{"formula": "SmFe2C2", "sg": "I4/mmm, tetragonal", "case": "ε_biax = +1.5% in the (100) plane", "xc": "PBEsol", "mean density of states in a window of roughly ±0.2 eV centred on EF [states/eV per atom]": 1.967, "spin polarization P close to the Fermi level [%]": 70.82, "highest spin magnetic moment among all atomic sites [Bohr magnetons]": 5.525, "strain energy Es [meV per atom]": 4.908, "mean biaxial stress (tension positive) [GPa]": 4.292}
{"formula": "SrCuBi", "sg": "I4_1md, tetragonal", "xc": "LDA", "mean density of states in a window of roughly ±0.2 eV centred on EF [states/eV per atom]": 0.315}
{"formula": "RhCu2", "sg": "Fd-3m, cubic", "xc": "HSE06", "mean density of states in a window of roughly ±0.2 eV centred on EF [states/eV per atom]": 0.459, "spin polarization P close to the Fermi level [%]": -49.09, "highest spin magnetic moment among all atomic sites [Bohr magnetons]": 0.934}
{"formula": "Nb3Cr", "sg": "P4/mmm, tetragonal", "xc": "r²SCAN+SOC", "mean density of states in a window of roughly ±0.2 eV centred on EF [states/eV per atom]": 1.132}
{"formula": "WS", "sg": "I41md", "case": "on the lattice of NbS", "xc": "r²SCAN", "mean density of states in a window of roughly ±0.2 eV centred on EF [states/eV per atom]": 0.738, "average band velocity magnitude at EF [10⁵ m/s]": 4.167, "Drude plasma energy ħω_p averaged over directions [eV]": 5.283, "ab-plane unscreened plasma frequency [eV]": 5.921, "ħω_p,c [eV]": 3.687, "⟨ρλ⟩ (orientational average) [10⁻¹⁶ Ω m²]": 8.602}
{"formula": "BaMgAu2In2", "sg": "P-3m1, trigonal", "xc": "PBEsol", "mean density of states in a window of roughly ±0.2 eV centred on EF [states/eV per atom]": 0.475, "shear modulus (VRH average) [GPa]": 20.79, "Young's modulus (Voigt–Reuss–Hill average) [GPa]": 55.64, "elastic tensor component C11 [GPa]": 109.2, "elastic tensor component C12 [GPa]": 69.78, "elastic tensor component C13 [GPa]": 27.79}
{"formula": "In2Au4SbBi", "sg": "Fmmm, orthorhombic", "xc": "LDA", "remark": "doubtful", "mean density of states in a window of roughly ±0.2 eV centred on EF [states/eV per atom]": 0.429}
{"formula": "Sc2PbSb", "sg": "Cmcm, orthorhombic", "xc": "PBEsol", "mean density of states in a window of roughly ±0.2 eV centred on EF [states/eV per atom]": 0.422, "shear modulus (VRH average) [GPa]": 32.02, "Young's modulus (Voigt–Reuss–Hill average) [GPa]": 83.26, "νH": 0.300, "polycrystalline longitudinal sound velocity [km s⁻¹]": 3.975, "speed of sound (shear waves, polycrystal) [km s⁻¹]": 2.125}